Simulation summary

Ag₂MgGeTe₄ (I4̄, no. 82), temperature: 900, bands: hse06, carriers: electrons, doping: 19 by strained cells' levels (r²SCAN, without spin-orbit coupling) → deformation potential constant E1 for electrons 3.0 eV
chalcopyrite MgSiAs₂ by strained cells' levels (r²SCAN, without spin-orbit coupling) → deformation potential constant E1 for electrons 2.6 eV
CaPb4Se5 (I4/m), temperature: 600, bands: hse06, carriers: electrons, doping: 19 by strained cells' levels (r²SCAN, without spin-orbit coupling) → deformation potential constant E1 for electrons 1.2 eV